Calculated properties

Within r²SCAN, the 197Au Mössbauer spectrum of Sc2CuAu (space group Fm-3m) is found to have an Au Mössbauer ΔE<sub>Q</sub> of 0.00 mm/s.